Q: What does DFT (PBEsol) give for SiO2 (C2)?
A: The shortest distance from Si to its first shell of neighbours is 1.620 Å and the longest distance from Si to its first shell of neighbours is 1.652 Å.